First-principles data

TaS2IBr (space group #2) was studied in MACE-MPA-0+D3(BJ) (machine-learned potential), where its lowest optical phonon at the zone centre (negative if imaginary) equals 60.39 cm⁻¹. LaYCuZn (space group #216) was studied in SOGGA, where its lowest optical phonon at the zone centre (negative if imaginary) equals 74.11 cm⁻¹. Within DFT-r2SCAN, Ag2HgSnS2TeSe (space group #1) is found to have a lowest optical phonon at the zone centre (negative if imaginary) of 20.47 cm⁻¹. Within Stillinger-Weber (force field), ordered HgSe0.75Te0.25 (space group #25) is found to have a lowest optical phonon at the zone centre (negative if imaginary) of 41.89 cm⁻¹.